Calculated properties

[WC] tetragonal Fe6 Ir1 W1 [P4/mmm] (remark: another spin order may be lower): total spin moment per formula unit = 12.99 μB
[MS2] Ti3GeC2 [P63/mmc]: net magnetic moment = 0.00 μB per formula unit
[optB86b-vdW] orthorhombic BaI2 [Pnma]: magnetic moment = 0.00 μB/formula unit
[r2SCAN+rVV10] triclinic Cu2 S3 Si1 Te1 Zn1 [P1]: magnetic moment = 0.00 μB per formula unit
[DFT-r2SCAN] monoclinic Gd2 Ir1 Li1 O6 [P2₁/c]: total magnetic moment per formula unit = 12.0 μB
[DFT-HSE06] monoclinic Cl2 Cu1 [P2₁/c] (remark: other calculations of this phase find no net moment): magnetic moment = 1.00 μB per formula unit
[r2SCAN+rVV10] orthorhombic As1 Pt1 Sb1 [Pmn2₁]: magnetic moment per formula unit = 0.00 μB
[r2SCAN+rVV10] delafossite AgTaN₂ [R3̄m]: total magnetic moment per formula unit = 0.00 μB
[HISS] tetragonal Al2 Co3 V1 [P4/mmm] (remark: other calculations of this phase find no net moment): magnetic moment = 3.55 μB/formula unit
[r2SCAN+U] monoclinic F6 Sn2 V1 [C2/c]: net moment = 0.00 μB/formula unit
[DFT-r2SCAN] monoclinic Cs1 Sc1 Te2 [C2/c]: magnetic moment = 0.00 μB per formula unit
[DFT-HSE06] monoclinic Mg1 O5 Zn4 [C2/m]: net magnetic moment = 0.00 μB per formula unit